Computed values

Within r2SCAN, CuHf2As [P21/m] is found to have an elastic constant (C44) of 130 GPa, an elastic constant (C55) of 79.1 GPa, an elastic constant (C66) of 94.2 GPa, an elastic constant (C15) of -6.2 GPa, an elastic constant (C25) of 7.8 GPa and an elastic constant (C35) of -14.1 GPa. Within r2SCAN, Cu9Mg2Yb [P63/mmc] is found to have an elastic constant (C11) of 175 GPa, an elastic constant (C12) of 76.7 GPa, an elastic constant (C13) of 70.1 GPa, an elastic constant (C33) of 193 GPa and an elastic constant (C44) of 43.8 GPa. Within r2SCAN, NbZnF6 [P-1] is found to have an elastic constant (C24) of 16.1 GPa, an elastic constant (C25) of 3.5 GPa, an elastic constant (C26) of 2.2 GPa, an elastic constant (C34) of -1.3 GPa, an elastic constant (C35) of -2.7 GPa and an elastic constant (C36) of 0.5 GPa. Within r2SCAN, Ag3IrY4 [P4/mmm] is found to have an elastic constant (C11) of 119 GPa, an elastic constant (C12) of 70.4 GPa, an elastic constant (C13) of 65.7 GPa, an elastic constant (C33) of 111 GPa, an elastic constant (C44) of 36.4 GPa and an elastic constant (C66) of 33.6 GPa. Within r2SCAN, AlSr2Si2 [C2/m] is found to have an elastic constant (C44) of 41.9 GPa, an elastic constant (C55) of 33.8 GPa, an elastic constant (C66) of 33.0 GPa, an elastic constant (C15) of -5.5 GPa, an elastic constant (C25) of -1.8 GPa and an elastic constant (C35) of -21.7 GPa. Within r2SCAN, Sn4Sc3Ca2 [P21/c] is found to have an elastic constant (C46) of -1.5 GPa. Within r2SCAN, RhCoAs2 [P21/m] is found to have an elastic constant (C11) of 285 GPa, an elastic constant (C12) of 121 GPa, an elastic constant (C13) of 111 GPa, an elastic constant (C22) of 254 GPa, an elastic constant (C23) of 117 GPa and an elastic constant (C33) of 232 GPa. C7H8N2O3S [P-1] was studied in r2SCAN+rVV10, where its elastic constant (C24) equals -1.4 GPa, its elastic constant (C25) equals 2.3 GPa, its elastic constant (C26) equals -11.1 GPa, its elastic constant (C34) equals 3.4 GPa, its elastic constant (C35) equals 7.4 GPa and its elastic constant (C36) equals -2.9 GPa. Within r2SCAN, CoNaCs2H6 [P-3m1] is found to have an elastic constant (C11) of 28.5 GPa, an elastic constant (C12) of 10.4 GPa, an elastic constant (C13) of -2.0 GPa, an elastic constant (C33) of 48.4 GPa, an elastic constant (C44) of 3.9 GPa and an elastic constant (C14) of 0.3 GPa. Within r2SCAN, Sr2Ca6IrPt [Fm-3m] is found to have an elastic constant (C11) of 61.8 GPa, an elastic constant (C12) of 13.9 GPa and an elastic constant (C44) of 12.9 GPa. Within r2SCAN+rVV10, Fe(C4H4N8)(SCN)2·2H2O [P-1] is found to have an elastic constant (C45) of 20.6 GPa, an elastic constant (C46) of 13.3 GPa and an elastic constant (C56) of 2.5 GPa. Within r2SCAN, SnRhHo [P-62m] is found to have an elastic constant (C11) of 189 GPa, an elastic constant (C12) of 85.3 GPa, an elastic constant (C13) of 98.0 GPa, an elastic constant (C33) of 142 GPa and an elastic constant (C44) of 57.1 GPa. AlMnCrTi [F-43m] was studied in r2SCAN, where its elastic constant (C11) equals 229 GPa, its elastic constant (C12) equals 94.7 GPa and its elastic constant (C44) equals 119 GPa. IrZnF6 [R-3] was studied in r2SCAN, where its elastic constant (C15) equals 2.7 GPa. Within r2SCAN, GaNi2Y2 [Immm] is found to have an elastic constant (C11) of 166 GPa, an elastic constant (C12) of 71.9 GPa, an elastic constant (C13) of 82.2 GPa, an elastic constant (C22) of 157 GPa, an elastic constant (C23) of 65.3 GPa and an elastic constant (C33) of 133 GPa. Within r2SCAN+rVV10, K3GeSe3 [C2/m] is found to have an elastic constant (C11) of 44.0 GPa, an elastic constant (C12) of 10.3 GPa, an elastic constant (C13) of 15.2 GPa, an elastic constant (C22) of 33.6 GPa, an elastic constant (C23) of 14.2 GPa and an elastic constant (C33) of 39.5 GPa. UCsP3O11 [P21/c] was studied in r2SCAN, where its elastic constant (C44) equals 15.9 GPa, its elastic constant (C55) equals 34.1 GPa, its elastic constant (C66) equals 10.7 GPa, its elastic constant (C15) equals -2.6 GPa, its elastic constant (C25) equals 3.5 GPa and its elastic constant (C35) equals 4.9 GPa. Within r2SCAN+rVV10, InTe2Se [P21/m] is found to have an elastic constant (C46) of -0.2 GPa. GaNiCe [P-62m] was studied in r2SCAN, where its elastic constant (C11) equals 143 GPa, its elastic constant (C12) equals 50.9 GPa, its elastic constant (C13) equals 98.4 GPa, its elastic constant (C33) equals 169 GPa and its elastic constant (C44) equals 53.1 GPa. GdNbO4 (gadolinium orthoniobate) [P2/c] was studied in r2SCAN, where its elastic constant (C46) equals -5.9 GPa. MgP2 [Pna21] was studied in r2SCAN, where its elastic constant (C44) equals 37.2 GPa, its elastic constant (C55) equals 25.9 GPa and its elastic constant (C66) equals 23.3 GPa. AuLa2Ge3 [C2/m] was studied in r2SCAN, where its elastic constant (C44) equals 57.4 GPa, its elastic constant (C55) equals 53.2 GPa, its elastic constant (C66) equals 53.4 GPa, its elastic constant (C15) equals -0.4 GPa, its elastic constant (C25) equals 16.2 GPa and its elastic constant (C35) equals -17.7 GPa. Within r2SCAN, ZnS [P3m1] is found to have an elastic constant (C11) of 133 GPa, an elastic constant (C12) of 57.0 GPa, an elastic constant (C13) of 45.4 GPa, an elastic constant (C33) of 147 GPa, an elastic constant (C44) of 30.6 GPa and an elastic constant (C14) of -9.9 GPa. Within r2SCAN+rVV10, GeS (germanium(II) sulfide) [I4/m] is found to have an elastic constant (C11) of 42.2 GPa, an elastic constant (C12) of 1.0 GPa, an elastic constant (C13) of 10.2 GPa, an elastic constant (C33) of 94.0 GPa, an elastic constant (C44) of 5.7 GPa and an elastic constant (C66) of 6.4 GPa. Al5NiZr [P4/mmm] was studied in r2SCAN, where its elastic constant (C11) equals 239 GPa, its elastic constant (C12) equals 38.9 GPa, its elastic constant (C13) equals 68.0 GPa, its elastic constant (C33) equals 228 GPa, its elastic constant (C44) equals 60.6 GPa and its elastic constant (C66) equals 77.2 GPa. Within r2SCAN+rVV10, FeCu2GeTe4 [I-42m] is found to have an elastic constant (C11) of 77.0 GPa, an elastic constant (C12) of 49.5 GPa, an elastic constant (C13) of 46.0 GPa, an elastic constant (C33) of 77.0 GPa, an elastic constant (C44) of 31.3 GPa and an elastic constant (C66) of 35.7 GPa. Ca3SeO6 [R-3] was studied in r2SCAN, where its elastic constant (C11) equals 203 GPa, its elastic constant (C12) equals 74.2 GPa, its elastic constant (C13) equals 84.4 GPa, its elastic constant (C33) equals 165 GPa, its elastic constant (C44) equals 46.2 GPa and its elastic constant (C14) equals -0.9 GPa. Within r2SCAN, Sc5P2 [P-1] is found to have an elastic constant (C11) of 98.0 GPa, an elastic constant (C12) of 68.6 GPa, an elastic constant (C13) of 37.2 GPa, an elastic constant (C22) of 157 GPa, an elastic constant (C23) of 69.0 GPa and an elastic constant (C33) of 129 GPa. Within r2SCAN+rVV10, GaY6As2 [P-62m] is found to have an elastic constant (C11) of 123 GPa, an elastic constant (C12) of 51.5 GPa, an elastic constant (C13) of 43.8 GPa, an elastic constant (C33) of 100 GPa and an elastic constant (C44) of 48.7 GPa. Tl2GeSe3 [P-1] was studied in r2SCAN+rVV10, where its elastic constant (C24) equals -8.5 GPa, its elastic constant (C25) equals 0.5 GPa, its elastic constant (C26) equals 1.5 GPa, its elastic constant (C34) equals 4.2 GPa, its elastic constant (C35) equals 4.7 GPa and its elastic constant (C36) equals 2.4 GPa. Within r2SCAN, Sr2Ag3ZnSn4 [P-4m2] is found to have an elastic constant (C11) of 80.4 GPa, an elastic constant (C12) of 34.8 GPa, an elastic constant (C13) of 50.0 GPa, an elastic constant (C33) of 86.7 GPa and an elastic constant (C66) of 24.3 GPa. Within r2SCAN, Al2Ni6Y3 [Im-3m] is found to have an elastic constant (C11) of 165 GPa, an elastic constant (C12) of 82.4 GPa and an elastic constant (C44) of 70.2 GPa.